Formula, Symmetry, Case, Method, Remark, Result
orthorhombic CsCdRhF6, No. 74, -, r²SCAN, -, zz component of the Rh electric-field-gradient tensor in its principal axis system 7.03 ×10²¹ V/m²; EFG asymmetry parameter η at the Rh site 0.16
orthorhombic RhPdSi2, No. 26, -, r²SCAN, -, Rh–Si nearest-neighbor distance 2.38 Å; Pd–Si nearest-neighbor distance 2.45 Å
cubic LaScAl2, No. 225, -, PET-OMAD-S (machine-learned potential), -, lowest zone-center optical phonon frequency (negative if imaginary) 167.5 cm-1
SrScAs, P4/nmm, -, r²SCAN, -, N(E) within ~0.4 eV of EF 0.798 states/eV per atom
orthorhombic Ba2MoN3, No. 64, -, r²SCAN, -, density of states at the Fermi level 0.37 per eV per atom
tetragonal Fe2AlSi, No. 123, -, r²SCAN, -, bare intraband plasma frequency ħω_p 5.17 eV; smallest principal value of unscreened ħω_p 4.80 eV; αs (opaque sample) 50 %; visible light transmission (VLT) through a 10 nm film 26 %; avg. Im ε_inter for λ from 800 to 2500 nm 7.5
monoclinic TiTa5C4(001), No. 12, terminated by half a plane of Ta over Ta and C, r²SCAN, -, mean tensile surface stress (τ11 + τ22)/2 1.6 N/m
hexagonal BiTa7O19, No. 188, "interstitial H atom (H_i), at the defect's most favorable μ limit", r2SCAN with HSE06 band edges, -, E_form (EF at midgap) 0.10 eV
rutile germanium oxide, -, F-vacancy pair (F_O–V_O), HSE, -, pairing energy for Fermi energy at the valence band edge (> 0 is attractive) -0.48 eV; pairing energy for Fermi energy at mid-gap (> 0 is attractive) -0.48 eV; pairing energy for Fermi energy at the conduction band edge (> 0 is attractive) 0.57 eV; pairing energy for neutral pair from neutral constituents (> 0 is attractive) 0.57 eV
C12H8Cl2N2, P21/c, -, HSE, -, calculated bandgap 2.75 eV
tetragonal La2Pd2O5, No. 84, "Pd vacancy (V_Pd), at the defect's most favorable μ limit", r2SCAN with HSE06 band edges, further charges may be stable, ΔEf(q = -1) with the Fermi energy at the VBM 3.36 eV; ΔEf(q = -2) with the Fermi energy at the VBM 4.13 eV
"I-42d AgGaSe2(101) with an I-42d CdGeAs2(101) overlayer, coincidence cell 2", -, -, HSE, this method missed its lab check, CBO (film relative to the substrate) -0.56 eV
BaCu2SiTe4, I222, -, r2SCAN+SOC, "The undoped crystal's own electrons and holes change the coefficient by 10 μV/K or more up to 10¹⁹ per cm³ at 300 K, up to 10¹⁹ at 600 K and up to 10²⁰ at 900 K, and the second set's often at heavier doping and lower temperature too. Those values, of which some even have their sign reversed, hang on the gap, and on giving electrons and holes the same relaxation time. r2SCAN usually makes a gap too narrow. HSE06 gives these bands a gap of 0.59 eV", Seebeck coefficient Sc of the undoped material at room temperature -76 uV/K; Seebeck coefficient Sc of the undoped material at 600 K -60 uV/K; Seebeck coefficient Sc of the undoped material at 900 K -59 uV/K
monoclinic Zr3O3N2, No. 15, -, r²SCAN, -, net magnetization 0.00 Bohr magnetons per atom
orthorhombic BaCaCdAs2, No. 36, -, r2SCAN+rVV10 shifted to the HSE06 gap, -, calculated absorption onset relative to the band gap 0.17 eV; direct optical absorption onset E_onset at 10 μm⁻¹ 2.28 eV; α_dir(589 nm) 5.9 per μm; ideal solar conversion efficiency of a 0.5 micron thick PV cell without phonon-assisted absorption 27.5 %
KNd(SO4)2·H2O, P21/c, -, r²SCAN, -, electron effective mass at 7° from the a axis 0.73 m₀; electron effective mass along b 0.77 m₀; effective electron mass at 7° to the ab-plane normal 0.88 m₀
CaCmV2O6, Pc, -, HSE, -, calculated bandgap 1.71 eV
Sc2Cu, Pnma, -, r²SCAN, -, bulk modulus 78 GPa
orthorhombic PbZrS3, No. 62, -, r²SCAN, -, energy above the ground-state hull 0.0 meV per atom; atomization energy per atom 4.83 eV per atom; ρ 5.32 g/cm3; formation energy with SOC -1.313 eV per atom
cubic Mg3HgS4, No. 215, -0.75% strain applied along the [001] axis, DD-r2SCANH, -, calculated minimum direct energy gap 3.537 eV
tetragonal Rb2Al2SnSi, No. 99, -, r²SCAN, -, Sn 5p orbital occupancy per atom 3.2; DOS-weighted average of E − EF over occupied Sn 5p states -2.12 eV; Si 3p orbital occupancy per atom 3.3; DOS-weighted average of E − EF over occupied Si 3p states -2.28 eV
monoclinic Al2Te2BrCl, No. 8, -, r2SCAN+rVV10, -, energy separation between the two highest valence bands 0.04 eV
tetragonal Ag2ZnGeTe4, No. 82, temperature: 300, "derived from AMSET without the carriers' screening of phonons (r2SCAN's bands fitted to HSE06's, with spin-orbit coupling), and from the phonons' Boltzmann equation (r2SCAN+rVV10)", -, "ZT at optimal n-type doping (T = 300 K, calculated κL) 0.34"
orthorhombic YCu3Te3, No. 58, -, r2SCAN+SOC, -, spin splitting of the valence band 0.00 meV; valence-band spin-splitting coefficient α 0.00 eV Å; conduction-electron spin splitting 0.00 meV; conduction band spin splitting parameter αc 0.00 eV Å